We ran MACE-MPA-0 (machine-learned potential) on HfTaSi2 (space group R-3m) and found that its unit cell volume (hexagonal axes) is 212.4 Å³ and its number of atoms in the cell is 12. We ran CHGNet 0.3.0 (machine-learned potential) on CoNiTi2O6 (space group R3) and found that its unit cell volume (hexagonal axes, 30 atoms) is 313.8 Å³. We ran GFN1-xTB (tight binding) on GaAl$_6$As$_5$Sb$_2$ (space group R3m, No. 160) and found that its unit cell volume (hexagonal axes) is 969.7 Å³ and its number of formula units Z is 3. We ran r2SCAN on Rb$_3$Ti$_3$O(PO$_4$)$_3$(P$_2$O$_7$) (space group Pca2$_1$, No. 29) and found that its unit cell volume is 1721 Å³ and its number of formula units Z is 4. We ran r2SCAN+rVV10 on NaMgP (space group P-62m, No. 189) and found that its unit cell volume is 176.4 Å³ and its number of atoms in the cell is 9. When BaLa$_2$In$_2$Se$_7$ (space group Pbam, No. 55) is calculated with rVV10, the unit cell volume is 689.8 Å³ and the number of formula units Z is 2. When ZrTiSbP (space group P6$_3$mc, No. 186) is calculated with r2SCAN, the unit cell volume (8 atoms) is 157.1 Å³. We ran r2SCAN on Mg6ScHf5N12 (space group F222) and found that its unit cell volume (96 atoms) is 1066 Å³ and its volume per atom is 11.10 Å³. We ran PET-OMAD-S (machine-learned potential) on VRuN (space group P4/nmm) and found that its unit cell volume is 61.25 Å³ and its number of atoms in the cell is 6. We ran HSE06 on CaMg3GeN4 (space group I41/a) and found that its unit cell volume is 1824 Å³ and its number of atoms in the cell is 144. We ran PBE+U on Cs$_2$VW$_5$O$_{18}$ (space group Cmmm, No. 65) and found that its unit cell volume is 755.0 Å³, its number of atoms in the cell is 52 and its volume per atom is 14.52 Å³. We ran r2SCAN on ScAg$_5$ (space group P4/mmm, No. 123) and found that its unit cell volume is 108.8 Å³ and its number of atoms in the cell is 6. We ran PET-OMat-S (machine-learned potential) on β-NbRu and found that its unit cell volume (Z = 1) is 32.12 Å³ and its volume per atom is 16.06 Å³. When Ca$_2$PdIn (space group Cmmm, No. 65) is calculated with r2SCAN, the unit cell volume (Z = 2) is 198.2 Å³. We ran r2SCAN+U+rVV10 on Sr$_2$Cu$_2$O$_5$ (space group Pna2$_1$, No. 33) and found that its unit cell volume is 517.7 Å³ and its number of atoms in the cell is 36. We ran SevenNet-0 (machine-learned potential) on Ti$_3$W$_2$ (space group R-3m, No. 166) and found that its unit cell volume (hexagonal axes, Z = 3) is 242.5 Å³. When TiV$_5$Co$_5$Ir (space group Cm, No. 8) is calculated with PBEsol, the unit cell volume (Z = 2) is 293.2 Å³. We ran r2SCAN on V$_{11}$Al$_5$ (space group Pm-3m, No. 221) and found that its unit cell volume is 229.4 Å³ and its number of atoms in the cell is 16. When Ra$_2$PbHfO$_6$ (space group Fm-3m, No. 225) is calculated with r2SCAN, the unit cell volume is 622.8 Å³ and the number of atoms in the cell is 40. When In$_3$P$_2$Bi (space group I-4m2, No. 119) is calculated with PET-OMat-S (machine-learned potential), the unit cell volume is 367.2 Å³, the number of atoms in the cell is 12 and the volume per atom is 30.60 Å³. When ScRuIn$_3$ (space group Pm-3m, No. 221) is calculated with r2SCAN, the unit cell volume is 298.4 Å³ and the number of atoms in the cell is 15. We ran r2SCAN on As4Se3O4 (space group Amm2) and found that its unit cell volume (Z = 2) is 368.5 Å³. We ran r2SCAN+rVV10 on CuSe (space group P-3m1) and found that its unit cell volume is 155.3 Å³ and its number of formula units Z is 4. When TaP (space group P-6m2) is calculated with PBEsol, the unit cell volume is 30.94 Å³ and the number of formula units Z is 1. We ran MACE-MPA-0 (machine-learned potential) on InAlTe$_2$ (space group R-3m, No. 166) and found that its unit cell volume (hexagonal axes, 12 atoms) is 349.6 Å³ and its volume per atom is 29.13 Å³. We ran PBE on wurtz-kesterite Li$_2$ZnSnSe$_4$ and found that its unit cell volume is 409.3 Å³, its number of atoms in the cell is 16 and its volume per atom is 25.58 Å³. We ran r2SCAN on K$_3$NbO$_8$ (space group I-42m, No. 121) and found that its unit cell volume (24 atoms) is 359.8 Å³ and its volume per atom is 14.99 Å³. We ran r2SCAN on BaPb$_3$Dy$_2$Ta$_2$O$_{12}$ (space group P2$_1$, No. 4) and found that its unit cell volume (40 atoms) is 591.2 Å³. When SnSi$_3$ (space group Fmm2, No. 42) is calculated with PET-OMAD-S (machine-learned potential), the unit cell volume is 391.8 Å³ and the number of formula units Z is 4. When Nb$_3$Ru$_6$In$_2$Ga (space group Immm, No. 71) is calculated with PBEsol, the unit cell volume is 365.8 Å³ and the number of atoms in the cell is 24. When HfNbN$_2$ (space group P-6m2, No. 187) is calculated with MACE-MPA-0 (machine-learned potential), the unit cell volume (4 atoms) is 52.19 Å³. We ran r2SCAN on Gd$_3$Pb$_7$ (space group Cmmm, No. 65) and found that its unit cell volume (20 atoms) is 576.9 Å³ and its volume per atom is 28.85 Å³.